MnFe [#51] | r2SCAN | average volume per atom: 13.3 Å^3/atom
Ni$_{2}$GeS$_{4}$ [#227] | HSE06 | enthalpy of formation: -0.22 eV atom⁻¹
AlGa$_{3}$PAs$_{2}$Sb [#1] | HSE06 | mean nearest-neighbour (NN) distance of aluminum for a coordination number of 4: 2.488 Å
calcium niobium oxynitride [#26] | r2SCAN | phonon frequency ω of the mode with the highest Raman intensity: 262 cm⁻¹ | strongest Raman peak area as % of total spectral area: 14 | scattering efficiency of the strongest Raman line: 2200 ×10⁻⁹ per cm per sr | Raman efficiency (total): 16000 ×10⁻⁹ per cm per sr | mean ε$_{∞}$: 6.21
HgCdTe$_{2}$ [#33] | r2SCAN | electronic part of the relative permittivity at the r²SCAN level: 9.49
PdPt$_{4}$ [#12], at 12 gigapascals | PBEsol | average volume per atom: 14.3 Å^3/atom
Mg$_{2}$HgN$_{2}$ [#139] | r2SCAN | compression modulus: 116 GPa
WTeSe [#187] | r2SCAN+rVV10 | EFG V$_{zz}$ (Te): -15.3 ×10²¹ V/m² | η$_{Q}$(Te): 0.00 | EFG V$_{zz}$ (Se): -10.1 ×10²¹ V/m² | η$_{Q}$(Se): 0.00
Fm$\bar{3}$m Au(111)/Pc Ag$_{2}$ZnSiS$_{4}$(010) | r2SCAN+rVV10 with HSE06 band edges (remark: this method failed a lab check: a barrier's change between two metals on one substrate) | Φ$_{Bn}$: 1.59 eV | Φ$_{Bp}$: 1.39 eV
Y$_{2}$O$_{2}$(SeO$_{4}$) [#142] | r2SCAN | mean force-constant self-term for Y: 222 N/m | mean force-constant self-term for Se: 885 N/m | mean force-constant self-term for O: 236 N/m
MoCrSi$_{4}$ [#123] | r2SCAN | Re(ε) at 633 nm: 23 | Im(ε) at 633 nm: 8.9
red lead [#55] | r2SCAN + SOC | r2SCAN band gap with spin-orbit coupling: 1.30 eV; vs experimental value: Pb3O4 (red lead, P42/mbc): band gap = 2.14 eV
LiMnTiO4 [C2/c] | r2SCAN + SOC | magnetic anisotropy energy density: 1.18 MJ/m³ | magnetic anisotropy energy (MAE): 0.55 meV per magnetic atom
TiIn [#123] | WC | D(E) averaged from about 0.2 eV below to about 0.2 eV above E$_{F}$: 1.307 states/eV per atom | mean carrier speed at the Fermi energy: 2.705 10⁵ m/s
Ca$_{3}$BiAs [#59] | HSE06 + SOC | intrinsic electrical conductivity divided by the relaxation time at 600 K: 0.00088 ×10¹⁸ per Ω m s | intrinsic electrical conductivity divided by the relaxation time at 900 K: 0.032 ×10¹⁸ per Ω m s
laurionite-type lead hydroxyiodide, vacancy on the I sublattice, in equilibrium with the host's decomposition products | r2SCAN with HSE06 band edges | formation energy with the Fermi level at midgap: 0.52 eV
L10 NiCu [#123] | r2SCAN | mean force-constant self-term for Ni: 139 N/m | mean force-constant self-term for Cu: 151 N/m
BaZn$_{2}$GeAs [#107] | PBEsol (remark: without LO-TO splitting) | highest phonon wavenumber at q = 0 (without LO–TO splitting): 194 cm⁻¹
V$_{4}$Co$_{5}$Sb$_{5}$ (1 2 0) [#82], terminated by V$_{4}$Co$_{5}$Sb$_{5}$ over V$_{4}$Co$_{5}$Sb$_{5}$ | r2SCAN | outward relaxation of surface V atoms relative to the slab center: -0.18 Å
Ba$_{3}$InP$_{3}$ (0 0 1) [#62], terminated by a half layer of Ba over Ba, P, P, P, Ba, In, In, Ba, P, P, P, Ba, 2 Ba and Ba, from the bulk band edges | r2SCAN+rVV10 | surface ionization energy: 2.37 eV
columbite calcium metaniobate, electrons in the conduction band | r2SCAN + SOC (remark: The electrons are so heavy that they may hop rather than move in bands, which the calculation assumes) | peak thermoelectric power factor per relaxation time at room temperature: 13 ×10¹⁰ W/(m K² s) | peak thermoelectric power factor per relaxation time at 600 K: 17 ×10¹⁰ W/(m K² s) | peak thermoelectric power factor per relaxation time at 900 K: 17 ×10¹⁰ W/(m K² s)
Sr$_{2}$MnZnO$_{2}$SeS [#156], SL with (m, n) = (2, 2) | PBEsol | net magnetization: 0.62 μ_B/atom
anatase titanium dioxide [#141], H interstitial defect adjacent to a vacancy on the Ti sublattice | HSE06 | binding energy for ($\mathrm{V_{Ti}}$-$\mathrm{H_{i}}$)$^{-3}$ formed from $\mathrm{V_{Ti}}^{-4}$ + $\mathrm{H_{i}}^{+1}$ (positive if bound): 1.13 eV
alpha-Al2O3 [R-3c] | r2SCANh | calculated direct band gap: 8.17 eV; vs experimental value: band gap = 8.8 eV (α, direct)